hybrid DFT (HSE06) predicts that Fe on Al's site in amorphous LaAlO3 (remark: this method missed its lab check; a learned potential made the glass) has a standard deviation over sites of the vertical level above valence band (charge +1 to 0) of 0.33 eV, a standard deviation over sites of the vertical level above valence band (charge 0 to -1) of 0.35 eV, a standard deviation over sites of the vertical level above valence band (charge -1 to 0) of 0.19 eV and a standard deviation over sites of the vertical level above valence band (charge -2 to -1) of 0.21 eV.